With r²SCAN+U+rVV10, we obtain for VI2Br [C2/m] an abs(m_spin) on V (SOC) of 1.95 μ_B and a net μ_spin (SOC) of 2.01 μB per formula unit. With r2SCAN, we obtain for CaRhSn2 [Cmcm, no. 63] a rigidity modulus of 39 GPa and a modulus of elasticity of 99 GPa. Calculations on WRu2Ga [P4/mmm, no. 123] with HSE06 yield an elastic constant C13 of 240.7 GPa, an elastic constant C33 of 374.8 GPa, an elastic constant C44 of 161.6 GPa, a ν_H of 0.313, a longitudinal sound velocity v_l (polycrystalline) of 5.735 km/s and an isotropic aggregate V_S of 2.993 km/s. With r²SCAN+U, we obtain for BaLu2CuO5 [Pnma, no. 62] an average spin moment per Cu atom including induced moments of 1 μ_B. With r2SCAN, we obtain for VAlB4 [Immm, no. 71] an E_form of -0.4 eV per atom. With r2SCAN, we obtain for BaCa2Zn6 [P6/mmm, no. 191] a free-carrier plasma energy without interband screening of 4.90 eV, a lowest principal unscreened plasma frequency of 4.72 eV, a first (lowest) plasmon energy of 10.27 eV, a localised surface plasmon Q factor (−ε_1/ε_2) for 633 nm light of 1.8, a percentage of solar radiation absorbed by an opaque slab of 26 % and a light transmittance τ_v of a 10 nm layer of 48 %. Calculations on Cu2AlSe2S [Cc, no. 9] with r2SCAN yield an elastic stiffness constant C46 of -7.7 GPa. Calculations on W substituting for Nb in Ba2TmNbO6 [Fm-3m, no. 225] with r²SCAN with HSE06 band edges (remark: further charges may be stable) yield a no. of unpaired e⁻ (charge +1) of 0.00 and a no. of unpaired e⁻ (charge 0) of 1. Calculations on Se substituting for As in anti-bixbyite Mg3As2 (on the 24d position, fractional coordinates 0.27, 0, 0.25) with r²SCAN with HSE06 band edges yield a (+/0) thermodynamic transition level above the valence band edge of 2.02 eV and a (+/0) thermodynamic transition level below the conduction band edge of 0.03 eV. With r2SCAN, we obtain for LiTlOs2O8 [C2/m] a saturation magnetization of 0.12 T and a spin polarization at the Fermi level of 100 %. With r2SCAN, we obtain for ZrNbO4F [P2221, no. 17] an O a-axis RMS displacement at 298 K of 0.110 angstrom, an rms vibrational amplitude of O in the b direction at 298 K of 0.085 angstrom, an rms thermal displacement of O atoms parallel to c at 298 K of 0.099 angstrom, a F a-axis RMS displacement at 298 K of 0.065 angstrom, an rms vibrational amplitude of F in the b direction at 298 K of 0.129 angstrom and an rms thermal displacement of F atoms parallel to c at 298 K of 0.141 angstrom. With r²SCAN with HSE06 band edges, we obtain for N on S's site in Mg3HgS4 [P-43m] a zero-phonon line energy E_ZPL for capture of an electron by the defect with charge 0 of 2.13 eV, an E_rel (e⁻ capture at q = 0) of 0.62 eV, a mean energy of the phonons coupled to electron capture by a center of charge 0 of 37 meV, a lower bound on the Huang–Rhys factor S for electron capture in charge state 0 of 16.7, a classical electron capture barrier ΔE_b (initial charge 0) of 0.91 eV and an E_em (radiative e⁻ capture, initial charge 0) of 1.51 eV.